Computed values

crystal  space group  theory  result
hexagonal ScV6Sn6  P6/mmm, no. 191  r2SCAN  electrons per atom (filled shells, Sn 5p) 2.9; band centre from the Fermi level (filled shells, Sn 5p) -3.11 eV
hexagonal Ca3CuIn3Sn2  P-62m, no. 189  r2SCAN  electrons per atom (filled shells, Cu 3d) 9.7; band centre from the Fermi level (filled shells, Cu 3d) -3.01 eV; electrons per atom (filled shells, In 5s) 1.3; band centre from the Fermi level (filled shells, In 5s) -5.59 eV; electrons per atom (filled shells, In 5p) 2.5; band centre from the Fermi level (filled shells, In 5p) -2.85 eV
LaMgIn3  I-4m2  r2SCAN  electrons per atom (filled shells, In 5p) 2.4; band centre from the Fermi level (filled shells, In 5p) -2.92 eV
tetragonal Cs3CuBr5  I422, no. 97  r2SCAN+U+rVV10  electrons per atom (filled shells, Cs 5p) 6.0; band centre from the valence band top (filled shells, Cs 5p) -6.62 eV; electrons per atom (filled shells, Cu 3d) 9.4; band centre from the valence band top (filled shells, Cu 3d) -3.40 eV; electrons per atom (filled shells, Br 4p) 5.7; band centre from the valence band top (filled shells, Br 4p) -1.09 eV
Zn2In2S5  R3m  r2SCAN+rVV10  electrons per atom (filled shells, Zn 3d) 10; band centre from the valence band top (filled shells, Zn 3d) -6.85 eV; electrons per atom (filled shells, In 5s) 0.9; band centre from the valence band top (filled shells, In 5s) -7.47 eV; electrons per atom (filled shells, In 5p) 1.5; electrons per atom (filled shells, S 3p) 4.9
monoclinic Ag2HgSnSeS3  Cm, no. 8  r2SCAN+rVV10  electrons per atom (filled shells, Sn 5p) 2.0; electrons per atom (filled shells, Se 4p) 4.7; band centre from the valence band top (filled shells, Se 4p) -2.82 eV; electrons per atom (filled shells, S 3p) 4.8; band centre from the valence band top (filled shells, S 3p) -3.22 eV
orthorhombic TlGdZnSe3  Cmcm, no. 63  r2SCAN+rVV10  electrons per atom (filled shells, Zn 3d) 10; band centre from the valence band top (filled shells, Zn 3d) -6.74 eV; electrons per atom (filled shells, Se 4p) 4.7; band centre from the valence band top (filled shells, Se 4p) -2.08 eV
orthorhombic HfIr6Ga5  Immm, no. 71  r2SCAN  electrons per atom (filled shells, Ga 4p) 2.2; band centre from the Fermi level (filled shells, Ga 4p) -5.00 eV